Simulation summary

| Formula | Space group | Functional | Remark | Result |
|---|---|---|---|---|
| orthorhombic SnIF | Pnma | r2SCAN+rVV10 | - | volume of the unit cell 322.9 Å³; number of formula units Z 4 |
| Co2Zn3Sb4 | P21 | r2SCAN+rVV10 | - | volume of the unit cell 1314 Å³; number of formula units Z 8 |
| monoclinic NiTe3 | C2/m | r2SCAN+rVV10 | - | volume of the unit cell 194.3 Å³; number of atoms in the cell 8; volume per atom 24.29 Å³ |
| monoclinic ordered Ga1.5Al0.5O3 | Cm | GFN1-xTB (tight binding) | - | volume of the unit cell 222.2 Å³; number of atoms in the cell 20 |
| monoclinic MnIrSi2 | C2/m | MACE-MPA-0 (machine-learned potential) | - | volume of the unit cell (Z = 2) 95.19 Å³ |
| monoclinic Pb3Th2Cl14 | C2 | DFT (PBE) | - | volume of the unit cell (Z = 2) 2517 Å³; volume per atom 66.23 Å³ |
| hexagonal CoWAs2 | P63/mmc | r2SCAN-L | - | volume of the unit cell (Z = 2) 120.6 Å³; volume per atom 15.08 Å³ |
| Cd2Hg2Zn4Se7S | Pm | PET-OMAD-S (machine-learned potential) | - | volume of the unit cell (16 atoms) 398.1 Å³ |
| Ca3Ti2Si4O14 | C2/c | r2SCAN+U | - | volume of the unit cell 1099 Å³; number of atoms in the cell 92; volume per atom 11.95 Å³ |
| Ca2GdO3 | P-3m1 | r2SCAN meta-GGA | - | volume of the unit cell 83.88 Å³; number of atoms in the cell 6 |
| anticotunnite Li2S | - | PBEsol+D3 | - | volume of the unit cell 163.9 Å³; number of formula units Z 4 |
| monoclinic Sr3AgZn | P21/m | r2SCAN meta-GGA | - | volume of the unit cell (Z = 2) 354.9 Å³; volume per atom 35.49 Å³ |
| tetragonal Sc4Ag3Au | P4/mmm | r2SCAN meta-GGA | - | volume of the unit cell 158.2 Å³; number of atoms in the cell 8 |
| SnWO4 | Pnma | r2SCAN meta-GGA | - | volume of the unit cell (24 atoms) 429.8 Å³ |
| tetragonal HgNi2O4 | I41/amd | r2SCAN+U+rVV10 | - | volume of the unit cell 310.8 Å³; number of atoms in the cell 28 |
| AuSiSb | Cc | r2SCAN+D4 | - | volume of the unit cell (Z = 4) 282.8 Å³; volume per atom 23.57 Å³ |
| monoclinic Mg2Ge2AsP3 | C2 | r2SCAN+rVV10 | - | volume of the unit cell 359.7 Å³; number of formula units Z 2 |
| orthorhombic K3Na2I5 | Immm | HSE06 hybrid DFT | - | volume of the unit cell 820.2 Å³; number of formula units Z 2 |
| monoclinic RbCdBiBr2Cl4 | C2 | DFT (PBEsol) | - | volume of the unit cell 615.5 Å³; number of formula units Z 2 |
| hexagonal SrGa2 | P6/mmm | rev-vdW-DF2 | - | volume of the unit cell 76.55 Å³; number of atoms in the cell 3; volume per atom 25.52 Å³ |
| MoMnFeAl | F-43m | r2SCAN meta-GGA | - | volume of the unit cell 196.7 Å³; number of atoms in the cell 16 |
| tetragonal Ta4RhSi | I422 | r2SCAN meta-GGA | - | volume of the unit cell (12 atoms) 198.8 Å³; volume per atom 16.57 Å³ |
| LaCo2 | P6/mmm | r2SCAN meta-GGA | - | volume of the unit cell 59.25 Å³; number of formula units Z 1 |
| tetragonal ordered Cs0.5K0.5CaAs | P4mm | DFT (PBEsol) | - | volume of the unit cell 206.3 Å³; number of atoms in the cell 6; volume per atom 34.38 Å³ |
| rhombohedral BaMg2Ag4Zn | R-3m | PET-OMAD-S (machine-learned potential) | - | volume of the unit cell (hexagonal axes) 523.2 Å³; number of atoms in the cell 24; volume per atom 21.80 Å³ |
| monoclinic NiBiAs | P21/c | r2SCAN meta-GGA | - | volume of the unit cell (12 atoms) 237.4 Å³; volume per atom 19.78 Å³ |
| pyrochlore Dy2Ti2O7 | - | r2SCAN0 | - | volume of the unit cell 1009 Å³; number of formula units Z 8 |
| trigonal CdI2 | P3m1 | r2SCAN+rVV10 | - | volume of the unit cell (15 atoms) 538.2 Å³ |
| tetragonal WPt2Ni | P4/mmm | r2SCAN meta-GGA | - | volume of the unit cell (4 atoms) 57.10 Å³ |
| TiCo2Ni | I-4m2 | GAM | doubtful | volume of the unit cell 96.13 Å³; number of formula units Z 2 |
| tetragonal Co3Pd2 | I4/mmm | MACE-MPA-0 (machine-learned potential) | - | volume of the unit cell 129.3 Å³; number of atoms in the cell 10 |
| Pd | Im-3m | GFN1-xTB (tight binding) | - | volume of the unit cell 31.60 Å³; number of atoms in the cell 2; volume per atom 15.80 Å³ |